DFT results

r2SCAN+rVV10 run on AsPO₄ (space group P2₁/m) finished: b-axis hole effective mass = 0.55 m₀, mh* (5° from c*) = 1.5 m₀, effective hole mass along a direction 5° from the a axis = 2.8 m₀
r2SCAN meta-GGA run on Y₂SrSi₃O₁₀ (space group P2₁/m) finished: m* of holes at 19° from the c-axis = 3.2 m₀, b-axis hole effective mass = 6.8 m₀, hole effective mass at 19° from the normal to the bc plane = 10 m₀
r2SCAN meta-GGA run on W₃Lu₂Ba₆O₁₈ (space group R3̄m) finished: hole effective mass in the ab plane = 2.9 m₀, hole mass parallel to the c-axis = 13 m₀
r2SCAN meta-GGA run on Ba2Ag(BO3)2 (space group C2/m) finished: b-axis hole effective mass = 0.30 m₀
r2SCAN meta-GGA run on BaMg₂B₂O₆ (space group P1̄) finished: effective hole mass 14° away from the [101] direction = 3.0 m₀, effective hole mass 24° away from the [111̄] direction = 14 m₀, hole effective mass at 15° from the normal to the ac plane = 19 m₀
r2SCAN meta-GGA run on TiAl₄La₄SrO₁₅ (space group Pmma) finished: hole effective mass along [100] = 1.5 m₀, b-axis hole effective mass = 3.2 m₀, hole mass parallel to the c-axis = 4.2 m₀
r2SCAN+rVV10 run on GdKGeSe₄ (space group P2₁) finished: b-axis hole effective mass = 0.28 m₀, effective hole mass along a direction 7° from the a axis = 2.9 m₀, mh* (7° from c*) = 8.1 m₀
r2SCAN+rVV10 run on GaGeAsSe (space group P3m1) finished: hole effective mass in the ab plane = 1.2 m₀, hole mass parallel to the c-axis = 0.11 m₀